Computed values

r2SCAN shifted to the HSE06 gap predicts that BaEuCu2Se2F2 (P4mm) has an index of refraction at 589 nm for light polarized perpendicular to the c-axis of 2.50 and a nc(589 nm) of 2.32.
r2SCAN+rVV10 shifted to the HSE06 gap gives RuBrCl3 (C2/m, monoclinic) a refractive index at 589 nm normal to the bc plane of 2.55, an index of refraction along b at a wavelength of 589 nm of 2.83 and a nc(589 nm) of 3.30.
r2SCAN shifted to the HSE06 gap gives ordered LiTe0.5S1.5 (P2_1/c, monoclinic) a refractive index at 589 nm at 17° to the c axis of 2.79, an index of refraction along b at a wavelength of 589 nm of 3.04 and a refractive index at 589 nm for light polarized at 19° to a of 3.64.
r2SCAN+rVV10 shifted to the HSE06 gap gives AgScZrSe4 (Imma, orthorhombic) a real part of the refractive index for E ∥ a at 589 nm of 3.67, an index of refraction along b at a wavelength of 589 nm of 3.47 and a nc(589 nm) of 3.80.
r2SCAN+rVV10 shifted to the HSE06 gap gives Cs5AgBi2 (R-3m, rhombohedral) an index of refraction at 589 nm for light polarized perpendicular to the c-axis of 3.37 and a nc(589 nm) of 4.81.
r2SCAN+rVV10 shifted to the HSE06 gap predicts that Ba4SnAs4 (P42/nmc) has an index of refraction at 589 nm for light polarized perpendicular to the c-axis of 3.35 and a nc(589 nm) of 3.54.
r2SCAN+U shifted to the HSE06 gap gives NiV(PO4)2 (P21/m) an index of refraction along b at a wavelength of 589 nm of 1.84, a refractive index at 589 nm for light polarized at 28° to a of 1.92 and a refractive index at 589 nm at 30° to the c axis of 2.15.
r2SCAN shifted to the HSE06 gap gives SrCu2S2 (Fddd, orthorhombic) a real part of the refractive index for E ∥ a at 589 nm of 2.93, an index of refraction along b at a wavelength of 589 nm of 2.84 and a nc(589 nm) of 3.03.
r2SCAN shifted to the HSE06 gap gives Li4Pu3SbS8 (R-3m, rhombohedral) an index of refraction at 589 nm for light polarized perpendicular to the c-axis of 2.89 and a nc(589 nm) of 2.52.
r2SCAN shifted to the HSE06 gap predicts that Cu2CdSiSe2S2 (Fmm2, orthorhombic) has a real part of the refractive index for E ∥ a at 589 nm of 2.81, an index of refraction along b at a wavelength of 589 nm of 2.91 and a nc(589 nm) of 2.96.
r2SCAN+rVV10 shifted to the HSE06 gap gives CaV2O2F8 (C2/m, monoclinic) a refractive index at 589 nm normal to the bc plane of 1.61, an index of refraction along b at a wavelength of 589 nm of 1.63 and a nc(589 nm) of 1.83.
r2SCAN+rVV10 shifted to the HSE06 gap predicts that C8H8F6N2O4S2 (Cc, monoclinic) has a refractive index at 589 nm for light polarized at 6° to a of 1.58, an index of refraction along b at a wavelength of 589 nm of 1.61 and a n(589 nm) nearly ⊥ ab of 1.65.